## Ca4Ta2O9 (P21/c), Ta vacancy, site 4e at 0.17 0.51 0.34
HSE results
triple donor level (+3/+2) below Ec: 5.06 eV
acceptor level (0/-1) above Ev: 1.56 eV
acceptor level (0/-1) below Ec: 4.02 eV
transition level (-1/-3) above Ev: 2.65 eV
transition level (-1/-3) below Ec: 2.93 eV

## KTlO₂ (No. 166), F incorporated on the O sublattice
r²SCAN with HSE06 band edges results
remark: further charges may be stable
donor level (+1/0) below Ec: 0.03 eV

## orthorhombic magnesium tin nitride, Sn-on-N antisite defect, Wyck. 4a, frac. coords. 0.09 0.13 0.38
DD-RSH-CAM results
remark: further charges may be stable
transition level (+3/+1) below Ec: 0.76 eV
donor level (+1/0) above Ev: 2.00 eV
donor level (+1/0) below Ec: 0.70 eV

## pyrochlore LHO (No. 227), Hf monovacancy
HSE results
transition level (+4/+3) below Ec: 4.71 eV
donor level (+1/0) above Ev: 1.58 eV
donor level (+1/0) below Ec: 4.40 eV